First-principles data

Cd₂ZnSe₃ (cadmium zinc selenide) (space group No. 9) by HSE -> unit cell volume (24 atoms) 645.3 Å³
K₃Ca₂MoO₆ (potassium calcium molybdenum oxide) (space group No. 12) by r2SCAN+U -> cell volume V (Z = 2) 355.0 Å³
La₂Bi intermetallic (space group No. 139) by AM05 -> unit cell volume 402.2 Å³, number of formula units Z 4
omega-Nb (space group P6/mmm) by SCAN -> unit cell volume (3 atoms) 54.64 Å³